Calculated properties

Q: What does r2SCAN give for Cr6CN2 (P-31m)?
A: The unit cell volume is 93.24 Å³ and the number of atoms in the cell is 9.

Q: What does PBEsol give for TiZrC (P3m1)?
A: The unit-cell volume (3 atoms) is 44.84 Å³.

Task: estimate the MACE-MPA-0 (machine-learned potential) result for Cu₆Fe₂ZrS₈ (P4̄m2) (remark: not the ground state).
Answer: unit cell volume 310.2 Å³, number of atoms in the cell 17 and volume per atom 18.25 Å³

Task: estimate the r2SCAN result for LiAlS4 (P21/c).
Answer: volume of the unit cell 211.6 Å³ and number of atoms in the cell 12

Q: What does PBEsol+D3(BJ) give for InGa₂N₃ (Cm)?
A: The volume of the unit cell (24 atoms) is 303.3 Å³.

Task: estimate the PBE result for Cd₂HfSnO₆ (R3).
Answer: unit-cell volume (hexagonal axes) 405.5 Å³, number of formula units Z 3 and volume per atom 13.52 Å³

Task: estimate the PBEsol result for RbScIn₂I₆ (R3).
Answer: conventional cell volume (hexagonal axes) 1306 Å³ and number of atoms in the cell 30

Task: estimate the optB88-vdW result for 1T-platinum(IV) selenide (P3̄m1) (remark: doubtful: it relaxed to a cell whose proportions differ from the given one's by over 8%).
Answer: unit cell volume (3 atoms) 65.52 Å³ and volume per atom 21.84 Å³

Task: estimate the PBEsol result for NaRh₃B (P6/mmm).
Answer: unit-cell volume (Z = 2) 136.8 Å³

Q: What does r2SCAN give for HfSi3O8 (P2/m)?
A: The cell volume is 106.7 Å³, the number of formula units Z is 1 and the volume per atom is 8.891 Å³.

Q: What does r2SCAN give for Hf₅TaAs₃ (Pnnm)?
A: The conventional cell volume is 687.2 Å³ and the number of formula units Z is 4.

Task: estimate the LDA result for PtCuAl₂ (P2/m).
Answer: cell volume V 54.44 Å³ and number of formula units Z 1

Q: What does revPBE give for In₂GaTe₃ (P3̄m1)?
A: The unit-cell volume is 181.6 Å³ and the number of formula units Z is 1.

Task: estimate the r2SCAN result for MnIr2Al3 (P4/mmm).
Answer: cell volume V 81.21 Å³ and number of formula units Z 1

Q: What does r2SCAN+U give for SrFePoO₆ (C2)?
A: The volume of the unit cell is 260.8 Å³ and the number of formula units Z is 2.

Task: estimate the r2SCAN+rVV10 result for wurtzite indium(III) arsenide (P6₃mc).
Answer: volume of the conventional unit cell 112.7 Å³, number of formula units Z 2 and volume per atom 28.18 Å³

Task: estimate the r2SCAN result for KAu₂Bi (Pmmn).
Answer: volume of the conventional unit cell 249.0 Å³ and number of atoms in the cell 8

Q: What does r2SCAN give for MgZn₄Ga₄ (I4/mmm)?
A: The volume of the conventional unit cell is 293.0 Å³, the number of formula units Z is 2 and the volume per atom is 16.28 Å³.

Task: estimate the PET-MAD-S 1.6 (machine-learned potential) result for In (I4/mmm).
Answer: cell volume 52.03 Å³ and number of atoms in the cell 2

Task: estimate the r2SCAN result for Mn₂Co₄GeSi (R3̄m).
Answer: unit-cell volume (hexagonal axes) 268.3 Å³ and number of formula units Z 3

Q: What does PBEsol give for LuAgSn (P6₃mc)?
A: The volume of the conventional unit cell (6 atoms) is 132.4 Å³.

Task: estimate the r2SCAN result for Ni₂CoS₆ (Pbca).
Answer: unit cell volume 536.8 Å³ and number of atoms in the cell 36

Task: estimate the OFR2 result for ScPd₄ZnGa₂ (P4/mmm).
Answer: cell volume V 118.7 Å³ and number of formula units Z 1

Q: What does GAM give for Ca2Mg4Te3S3 (C2/m)?
A: The conventional cell volume is 617.7 Å³, the number of formula units Z is 2 and the volume per atom is 25.74 Å³.

Task: estimate the PBEsol result for ZrTi₃Si₄ (Pm).
Answer: cell volume 122.7 Å³ and number of formula units Z 1

Task: estimate the PET-OMat-S (machine-learned potential) result for Pb₂Sn₂S₃Se (Pm).
Answer: cell volume V 215.7 Å³, number of atoms in the cell 8 and volume per atom 26.96 Å³

Task: estimate the LDA result for AlTlBi2 (I-42d).
Answer: volume of the unit cell (16 atoms) 552.9 Å³

Q: What does r2SCAN+rVV10 give for silicon dioxide (I4̄2d)?
A: The volume of the unit cell is 172.7 Å³, the number of formula units Z is 4 and the volume per atom is 14.39 Å³.

Q: What does LDA give for CdSnO3 (C2/m)?
A: The cell volume is 268.2 Å³ and the number of atoms in the cell is 20.

Q: What does LAK give for rock-salt strontium monoselenide?
A: The unit-cell volume is 253.3 Å³ and the number of formula units Z is 4.

Task: estimate the r2SCAN result for Rb₃BiAs₆Se₁₂ (P3̄).
Answer: unit cell volume (22 atoms) 696.8 Å³ and volume per atom 31.67 Å³

Q: What does r2SCAN give for Mn₂GeAs (P6̄m2)?
A: The cell volume (4 atoms) is 66.84 Å³.